[HSE06] Sn7Ge (I-42m): computed band gap = 0.00 eV
[HSE06] TlCu6O8Br (Fm-3m): computed band gap = 0.00 eV
[r²SCAN+U] Ca2MnTaO6 (P-1): electron effective mass at 3° from the a axis = 1.0 mₑ, conduction-band effective mass at 3° to the b direction = 1.4 mₑ
[r²SCAN shifted to the HSE06 gap] Rb4SnO4 (P-1): threshold energy for direct absorption of 1 per micrometer = 4.07 eV, computed optical absorption onset relative to E_g = 0.27 eV, threshold energy for direct absorption of 10 per micrometer = 4.65 eV, absorption coefficient at 589 nm from direct transitions = 0.00 per μm, ideal PCE at 0.5 μm absorber thickness (direct transitions only) = 0.0 %
[PBEsol] Ga4Te3Se3 (P1), at 4 GPa: lowest zone-center optical phonon frequency (negative if imaginary) = 41.40 cm^-1
[r²SCAN with spin–orbit coupling] Tl3NbS4 (I-43m), free holes: thermopower at 300 K for a doping level of 1e+18 cm⁻³ = 652 μV/K, thermopower at 300 K for a doping level of 1e+19 cm⁻³ = 454 μV/K, thermopower at 300 K for a doping level of 1e+20 cm⁻³ = 260 μV/K, thermopower at 300 K for a doping level of 1e+21 cm⁻³ = 92 μV/K
[r²SCAN+rVV10] ZrRu(110) on a cubic GeTe(100) substrate: minimum distance across the interface d_min = 2.40 Å, interface dipole barrier = -0.04 eV
[r²SCAN with HSE06 band edges] Al on a Ga2AsP(001) substrate (remark: this method failed a lab check: a barrier's change between two contacts on one III–V crystal; this method failed a lab check: a barrier's change between two nitrides or other such compounds on Si or Ge): n-type barrier height = 1.04 eV
[r²SCAN+rVV10] Sr2CaSe3 (P-3m1) (remark: without LO-TO splitting): highest optical phonon frequency at Γ = 235 cm^-1
[r²SCAN+rVV10] LaScAs (P4/nmm): Re(ε) at 633 nm = 4.9, Im(ε) at 633 nm = 11
[HSE06] Ba2Bi2O5 (P21/c), F on O's site, site 4e at 0.31 0.73 0.96: zero-phonon energy for hole capture at a centre of charge 0 = 2.09 eV, structural relaxation energy after a defect of charge 0 captures a hole = 0.93 eV, average phonon energy for hole capture in charge state 0 = 42 meV, lower limit of the Huang-Rhys parameter for hole capture at q = 0 = 22.0, classical barrier for nonradiative hole capture in charge state 0 = 0.36 eV, peak emission energy E_em for hole capture at charge 0 (if radiative) = 1.16 eV
[r2SCAN] EuAu2GaAl (P4/nmm): DOS at the Fermi level = 0.63 per eV per atom
[r2SCAN] InAl3P4 (P-43m), (100) surface, ending in half a plane of InAl over 2 P: occupied surface-state energy relative to the VBM = 0.25 eV, average surface stress (f_xx + f_yy)/2 (positive in tension) = 1.1 N/m
[HSE06 with spin–orbit coupling] CaHgO2 (R-3m), electrons: thermopower at 900 K for a doping level of 1e+18 cm⁻³ = -736 μV/K, thermopower at 900 K for a doping level of 1e+19 cm⁻³ = -538 μV/K, thermopower at 900 K for a doping level of 1e+20 cm⁻³ = -341 μV/K, thermopower at 900 K for a doping level of 1e+21 cm⁻³ = -155 μV/K
[r²SCAN+rVV10] Zn2SnSb2 (C2/m): magnetic moment per atom = 0.00 μ_B/atom
[r2SCAN] Y4N3 (Pm-3m): electron count per formula unit in the interstitial region = 0.54